First-principles data

r2SCAN run on Hf2TaIn in P4/mmm finished: DOS at EF with SOC = 0.80 per eV per atom
r2SCAN run on SnSc6S3 in P21/m, monoclinic finished: DOS at EF with SOC = 0.51 per eV per atom
r2SCAN run on ZnPt2Mg2 in Immm, orthorhombic finished: DOS at EF with SOC = 0.28 per eV per atom, cohesive energy with SOC = 3.79 eV atom⁻¹
r2SCAN run on AlIrY4 in F-43m, cubic finished: DOS at EF with SOC = 0.64 per eV per atom, cohesive energy with SOC = 4.95 eV atom⁻¹